{"formula": "amorphous Si50La39Zr11 oxide", "xc": "r²SCAN+rVV10", "remark": "a learned potential made the glass; this method failed its lab check; its conductivities tend to be low", "Allen–Feldman thermal conductivity κ_AF at T = 100 K [W/(m K)]": 0.361, "Allen–Feldman thermal conductivity κ_AF at T = 150 K [W/(m K)]": 0.470, "Allen–Feldman thermal conductivity κ_AF at T = 200 K [W/(m K)]": 0.543, "Allen–Feldman thermal conductivity κ_AF at T = 250 K [W/(m K)]": 0.594, "Allen–Feldman thermal conductivity κ_AF at T = 400 K [W/(m K)]": 0.684, "Allen–Feldman thermal conductivity κ_AF at T = 500 K [W/(m K)]": 0.715}